| Formula | Symmetry | Method | Volume-normalised AFQMC cohesive energy [eV/Å³] |
|---|---|---|---|
| LiBO2 | I-42d | derived from r2SCAN and from AFQMC on cohesion (with the RPA's size correction) | 0.830 |